Simulation summary

(100) BaS4Sn2 surface [Pnma, #62], SnS-terminated, with 2 S beneath, from the bulk band edges by hybrid DFT (HSE06) → surface EA 3.59 eV
(001) Sb2SiZn surface [I-42d, #122], terminated by half a plane of Sb, with ZnSi beneath, from the bulk band edges by hybrid DFT (HSE06) → surface EA 3.82 eV
Sr2ZnAsN [P21/m], (001) surface, ending in Sr over As, from the bulk band edges by DFT (r2SCAN) → surface EA 1.22 eV
(10-10) CaIr2P2 surface [P3221, #154], terminated by half a plane of P, with Ca beneath, from the bulk band edges by hybrid DFT (HSE06) → surface EA 3.00 eV